First-principles data

melt-quenched amorphous Fe42Co31Mo15Ta12 (at.%) | r2SCAN (remark: a learned potential made the glass; some cells are partly ordered) | harmonic specific heat at 500 K 0.310 J g⁻¹ K⁻¹ | harmonic specific heat at 600 K 0.313 J g⁻¹ K⁻¹
glassy Si0.56Zr0.23Sr0.16Mg0.05O0.648N0.761 | r2SCAN+rVV10 (remark: a learned potential made the glass) | harmonic specific heat at 500 K 0.682 J g⁻¹ K⁻¹ | harmonic specific heat at 600 K 0.718 J g⁻¹ K⁻¹
amorphous Hf76Al14Si5Zr5 oxynitride with 33% N | r2SCAN+rVV10 (remark: a learned potential made the glass) | harmonic specific heat at 500 K 0.341 J g⁻¹ K⁻¹ | harmonic specific heat at 600 K 0.354 J g⁻¹ K⁻¹
glassy Si0.76B0.24O1.561N0.213 | r2SCAN+rVV10 (remark: a learned potential made the glass; the cells have voids) | harmonic specific heat at 500 K 1.01 J g⁻¹ K⁻¹ | harmonic specific heat at 600 K 1.09 J g⁻¹ K⁻¹
glassy Hf0.65Si0.35O0.8N0.8 | r2SCAN+rVV10 (remark: a learned potential made the glass) | harmonic specific heat at 500 K 0.368 J g⁻¹ K⁻¹ | harmonic specific heat at 600 K 0.385 J g⁻¹ K⁻¹
amorphous Al57Si23K20 oxide | r2SCAN+rVV10 (remark: a learned potential made the glass; the cells have voids) | harmonic specific heat at 100 K 0.295 J g⁻¹ K⁻¹ | harmonic specific heat at 150 K 0.445 J g⁻¹ K⁻¹ | harmonic specific heat at 200 K 0.571 J g⁻¹ K⁻¹ | harmonic specific heat at 250 K 0.674 J g⁻¹ K⁻¹ | harmonic specific heat at 300 K 0.758 J g⁻¹ K⁻¹ | harmonic specific heat at 400 K 0.879 J g⁻¹ K⁻¹
glassy Hf0.7Al0.3O1.084N0.51 | r2SCAN+rVV10 (remark: a learned potential made the glass) | harmonic specific heat at 100 K 0.118 J g⁻¹ K⁻¹ | harmonic specific heat at 150 K 0.179 J g⁻¹ K⁻¹ | harmonic specific heat at 200 K 0.229 J g⁻¹ K⁻¹ | harmonic specific heat at 250 K 0.268 J g⁻¹ K⁻¹ | harmonic specific heat at 300 K 0.298 J g⁻¹ K⁻¹ | harmonic specific heat at 400 K 0.337 J g⁻¹ K⁻¹
melt-quenched amorphous Fe60Co28Zr6B6 (at.%) | r2SCAN (remark: a learned potential made the glass) | harmonic specific heat at 500 K 0.428 J g⁻¹ K⁻¹ | harmonic specific heat at 600 K 0.433 J g⁻¹ K⁻¹
glassy (TiO2)0.907(Bi2O3)0.093 | r2SCAN+rVV10 (remark: a learned potential made the glass) | harmonic specific heat at 100 K 0.198 J g⁻¹ K⁻¹ | harmonic specific heat at 150 K 0.309 J g⁻¹ K⁻¹ | harmonic specific heat at 200 K 0.396 J g⁻¹ K⁻¹ | harmonic specific heat at 250 K 0.462 J g⁻¹ K⁻¹ | harmonic specific heat at 300 K 0.510 J g⁻¹ K⁻¹ | harmonic specific heat at 400 K 0.571 J g⁻¹ K⁻¹
amorphous Co83P17 | r2SCAN (remark: a learned potential made the glass) | harmonic specific heat at 500 K 0.444 J g⁻¹ K⁻¹ | harmonic specific heat at 600 K 0.449 J g⁻¹ K⁻¹
glassy (SiO2)0.667(B2O3)0.3(Li2O)0.033 | r2SCAN+rVV10 (remark: a learned potential made the glass; the cells have voids) | harmonic specific heat at 500 K 1.08 J g⁻¹ K⁻¹ | harmonic specific heat at 600 K 1.17 J g⁻¹ K⁻¹
glassy (ZrO2)0.571(Bi2O3)0.143(WO3)0.286 | r2SCAN+rVV10 (remark: a learned potential made the glass) | harmonic specific heat at 500 K 0.392 J g⁻¹ K⁻¹ | harmonic specific heat at 600 K 0.404 J g⁻¹ K⁻¹
glassy (Al2O3)0.66(La2O3)0.22(Y2O3)0.12 | r2SCAN+rVV10 (remark: a learned potential made the glass) | harmonic specific heat at 100 K 0.201 J g⁻¹ K⁻¹ | harmonic specific heat at 150 K 0.311 J g⁻¹ K⁻¹ | harmonic specific heat at 200 K 0.402 J g⁻¹ K⁻¹ | harmonic specific heat at 250 K 0.474 J g⁻¹ K⁻¹ | harmonic specific heat at 300 K 0.529 J g⁻¹ K⁻¹ | harmonic specific heat at 400 K 0.603 J g⁻¹ K⁻¹
glassy (Y2O3)0.818(HfO2)0.182 | r2SCAN+rVV10 (remark: a learned potential made the glass) | harmonic specific heat at 500 K 0.476 J g⁻¹ K⁻¹ | harmonic specific heat at 600 K 0.488 J g⁻¹ K⁻¹
glassy Zr0.53Sr0.47O1.17N0.24 | r2SCAN+rVV10 (remark: a learned potential made the glass) | harmonic specific heat at 100 K 0.201 J g⁻¹ K⁻¹ | harmonic specific heat at 150 K 0.291 J g⁻¹ K⁻¹ | harmonic specific heat at 200 K 0.356 J g⁻¹ K⁻¹ | harmonic specific heat at 250 K 0.401 J g⁻¹ K⁻¹ | harmonic specific heat at 300 K 0.433 J g⁻¹ K⁻¹ | harmonic specific heat at 400 K 0.472 J g⁻¹ K⁻¹
glassy (SnO2)0.76(ZnO)0.13(GeO2)0.11 | r2SCAN+rVV10 (remark: a learned potential made the glass) | harmonic specific heat at 100 K 0.164 J g⁻¹ K⁻¹ | harmonic specific heat at 150 K 0.246 J g⁻¹ K⁻¹ | harmonic specific heat at 200 K 0.309 J g⁻¹ K⁻¹ | harmonic specific heat at 250 K 0.358 J g⁻¹ K⁻¹ | harmonic specific heat at 300 K 0.393 J g⁻¹ K⁻¹ | harmonic specific heat at 400 K 0.439 J g⁻¹ K⁻¹
glassy (SiO2)0.68(CaO)0.26(MgO)0.06 | r2SCAN+rVV10 (remark: a learned potential made the glass) | harmonic specific heat at 100 K 0.285 J g⁻¹ K⁻¹ | harmonic specific heat at 150 K 0.438 J g⁻¹ K⁻¹ | harmonic specific heat at 200 K 0.561 J g⁻¹ K⁻¹ | harmonic specific heat at 250 K 0.659 J g⁻¹ K⁻¹ | harmonic specific heat at 300 K 0.740 J g⁻¹ K⁻¹ | harmonic specific heat at 400 K 0.860 J g⁻¹ K⁻¹
glassy Ge50As12Te38 (at.%) | r2SCAN+rVV10 (remark: a learned potential made the glass) | harmonic specific heat at 500 K 0.262 J g⁻¹ K⁻¹ | harmonic specific heat at 600 K 0.263 J g⁻¹ K⁻¹
glassy ZnO–In2O3–SnO2 (65.5 mol% ZnO, 13 mol% In2O3, 21.5 mol% SnO2) | r2SCAN+rVV10 (remark: a learned potential made the glass) | harmonic specific heat at 100 K 0.195 J g⁻¹ K⁻¹ | harmonic specific heat at 150 K 0.280 J g⁻¹ K⁻¹ | harmonic specific heat at 200 K 0.344 J g⁻¹ K⁻¹ | harmonic specific heat at 250 K 0.390 J g⁻¹ K⁻¹ | harmonic specific heat at 300 K 0.423 J g⁻¹ K⁻¹ | harmonic specific heat at 400 K 0.464 J g⁻¹ K⁻¹
glassy C61B25H14 (2.478 g/cc) | r2SCAN+rVV10 (remark: a learned potential made the glass) | harmonic specific heat at 100 K 0.126 J g⁻¹ K⁻¹ | harmonic specific heat at 150 K 0.294 J g⁻¹ K⁻¹ | harmonic specific heat at 200 K 0.490 J g⁻¹ K⁻¹ | harmonic specific heat at 250 K 0.693 J g⁻¹ K⁻¹ | harmonic specific heat at 300 K 0.889 J g⁻¹ K⁻¹ | harmonic specific heat at 400 K 1.23 J g⁻¹ K⁻¹
amorphous Al54Hf26Si12Y8 oxide | r2SCAN+rVV10 (remark: a learned potential made the glass) | harmonic specific heat at 100 K 0.160 J g⁻¹ K⁻¹ | harmonic specific heat at 150 K 0.259 J g⁻¹ K⁻¹ | harmonic specific heat at 200 K 0.343 J g⁻¹ K⁻¹ | harmonic specific heat at 250 K 0.411 J g⁻¹ K⁻¹ | harmonic specific heat at 300 K 0.463 J g⁻¹ K⁻¹ | harmonic specific heat at 400 K 0.535 J g⁻¹ K⁻¹
melt-quenched amorphous Co67B28C5 (at.%) | r2SCAN (remark: a learned potential made the glass) | harmonic specific heat at 500 K 0.535 J g⁻¹ K⁻¹ | harmonic specific heat at 600 K 0.548 J g⁻¹ K⁻¹
glassy (Al2O3)0.336(Na2O)0.227(SiO2)0.438 | r2SCAN+rVV10 (remark: a learned potential made the glass) | harmonic specific heat at 500 K 1.02 J g⁻¹ K⁻¹ | harmonic specific heat at 600 K 1.07 J g⁻¹ K⁻¹
glassy Sb5Se61S34 (at.%) | r2SCAN+rVV10 (remark: a learned potential made the glass) | harmonic specific heat at 500 K 0.372 J g⁻¹ K⁻¹ | harmonic specific heat at 600 K 0.376 J g⁻¹ K⁻¹
glassy Si0.65La0.35O0.644N0.787 | r2SCAN+rVV10 (remark: a learned potential made the glass) | harmonic specific heat at 100 K 0.174 J g⁻¹ K⁻¹ | harmonic specific heat at 150 K 0.262 J g⁻¹ K⁻¹ | harmonic specific heat at 200 K 0.336 J g⁻¹ K⁻¹ | harmonic specific heat at 250 K 0.398 J g⁻¹ K⁻¹ | harmonic specific heat at 300 K 0.448 J g⁻¹ K⁻¹ | harmonic specific heat at 400 K 0.520 J g⁻¹ K⁻¹
amorphous Nb44Ti38W11Si7 oxide | r2SCAN+rVV10 (remark: a learned potential made the glass) | harmonic specific heat at 500 K 0.608 J g⁻¹ K⁻¹ | harmonic specific heat at 600 K 0.632 J g⁻¹ K⁻¹
amorphous Ge45Sb18Te37 | r2SCAN+rVV10 (remark: a learned potential made the glass) | harmonic specific heat at 500 K 0.242 J g⁻¹ K⁻¹ | harmonic specific heat at 600 K 0.243 J g⁻¹ K⁻¹
glassy As37Se24S39 (at.%) | r2SCAN+rVV10 (remark: a learned potential made the glass) | harmonic specific heat at 100 K 0.257 J g⁻¹ K⁻¹ | harmonic specific heat at 150 K 0.320 J g⁻¹ K⁻¹ | harmonic specific heat at 200 K 0.355 J g⁻¹ K⁻¹ | harmonic specific heat at 250 K 0.375 J g⁻¹ K⁻¹ | harmonic specific heat at 300 K 0.388 J g⁻¹ K⁻¹ | harmonic specific heat at 400 K 0.402 J g⁻¹ K⁻¹
glassy (Al2O3)0.5(Nb2O5)0.5 | r2SCAN+rVV10 (remark: a learned potential made the glass) | harmonic specific heat at 500 K 0.697 J g⁻¹ K⁻¹ | harmonic specific heat at 600 K 0.728 J g⁻¹ K⁻¹
glassy Ge24As20Te56 (at.%) | r2SCAN+rVV10 (remark: a learned potential made the glass) | harmonic specific heat at 500 K 0.237 J g⁻¹ K⁻¹ | harmonic specific heat at 600 K 0.238 J g⁻¹ K⁻¹
glassy Si0.86Zr0.14O0.511N0.992 | r2SCAN+rVV10 (remark: a learned potential made the glass) | harmonic specific heat at 500 K 0.834 J g⁻¹ K⁻¹ | harmonic specific heat at 600 K 0.891 J g⁻¹ K⁻¹
glassy (B2O3)0.65(Na2O)0.35 | r2SCAN+rVV10 (remark: a learned potential made the glass) | harmonic specific heat at 100 K 0.412 J g⁻¹ K⁻¹ | harmonic specific heat at 150 K 0.583 J g⁻¹ K⁻¹ | harmonic specific heat at 200 K 0.722 J g⁻¹ K⁻¹ | harmonic specific heat at 250 K 0.839 J g⁻¹ K⁻¹ | harmonic specific heat at 300 K 0.940 J g⁻¹ K⁻¹ | harmonic specific heat at 400 K 1.10 J g⁻¹ K⁻¹